DFT results

Rb2BeF4 [Pnma]
functional: r2SCAN shifted to the HSE06 gap
refractive index at long wavelengths: 1.42
electronic permittivity: 2.00
refractive index at 589 nm: 1.42
birefringence at long wavelengths: 0.002
birefringence at 589 nm: 0.002
Abbe number: 120
expt.: refractive index = 1.383

C6H18I2N2 [#14]
functional: r2SCAN+rVV10 shifted to the HSE06 gap
refractive index at long wavelengths: 1.71
electronic permittivity: 2.93
refractive index at 589 nm: 1.74
birefringence at long wavelengths: 0.035
birefringence at 589 nm: 0.040
Abbe number: 34

MnO8SbTi2 [#65]
functional: r2SCAN+U shifted to the HSE06 gap
refractive index at long wavelengths: 2.22
electronic permittivity: 4.91
refractive index at 589 nm: 2.30
birefringence at long wavelengths: 0.216
birefringence at 589 nm: 0.236
onset of direct absorption at 1 per μm: 2.83 eV

(NH4)2CuCl4·2H2O [#136]
functional: r2SCAN+rVV10 shifted to the HSE06 gap
refractive index at long wavelengths: 1.68
electronic permittivity: 2.81
refractive index at 589 nm: 1.71
birefringence at long wavelengths: 0.014
birefringence at 589 nm: 0.013
Abbe number: 26
expt.: refractive index = 1.641 (at 589 nm, along c)

6H-perovskite Ba3Ir2NaO9
functional: r2SCAN shifted to the HSE06 gap
refractive index at long wavelengths: 2.64
electronic permittivity: 6.98
birefringence at long wavelengths: 0.530
birefringence at 589 nm: 0.560
onset of direct absorption at 1 per μm: 1.15 eV

CuInTiS3 [P21/m]
functional: r2SCAN shifted to the HSE06 gap
refractive index at long wavelengths: 3.69
electronic permittivity: 13.6
refractive index at 589 nm: 3.95
birefringence at long wavelengths: 0.079
birefringence at 589 nm: 0.182
onset of direct absorption at 1 per μm: 0.65 eV

AcCuN4Th2 [#63]
functional: r2SCAN shifted to the HSE06 gap
refractive index at long wavelengths: 2.79
electronic permittivity: 7.80
refractive index at 589 nm: 3.11
birefringence at long wavelengths: 0.095
birefringence at 589 nm: 0.194
onset of direct absorption at 1 per μm: 2.13 eV

Cl6GaKU [#163]
functional: r2SCAN+U shifted to the HSE06 gap
refractive index at long wavelengths: 1.72
electronic permittivity: 2.96
refractive index at 589 nm: 1.76
birefringence at long wavelengths: 0.053
birefringence at 589 nm: 0.063
Abbe number: 26

alpha-KNO3 [Pnma]
functional: r2SCAN shifted to the HSE06 gap
refractive index at long wavelengths: 1.52
electronic permittivity: 2.32
refractive index at 589 nm: 1.54
birefringence at long wavelengths: 0.253
birefringence at 589 nm: 0.272
Abbe number: 44
expt.: refractive index = 1.335 (at 589 nm, lower of two listed indices), size of the birefringence = 0.17 (orthorhombic nitre, at 589 nm)

Ag2Cl6PbSn [#146]
functional: r2SCAN+rVV10 shifted to the HSE06 gap
refractive index at long wavelengths: 2.04
electronic permittivity: 4.16
refractive index at 589 nm: 2.11
birefringence at long wavelengths: 0.062
birefringence at 589 nm: 0.073
Abbe number: 21

Bi2Cs3LaSe6 [#12]
functional: r2SCAN shifted to the HSE06 gap + SOC
refractive index at long wavelengths: 2.76
electronic permittivity: 7.61
refractive index at 589 nm: 3.46
birefringence at long wavelengths: 0.226
birefringence at 589 nm: 0.561
onset of direct absorption at 1 per μm: 2.15 eV

MoO6PaSr [#163]
functional: r2SCAN shifted to the HSE06 gap
refractive index at long wavelengths: 2.14
electronic permittivity: 4.59
refractive index at 589 nm: 2.00
birefringence at long wavelengths: 0.270
birefringence at 589 nm: 0.484
onset of direct absorption at 1 per μm: 1.53 eV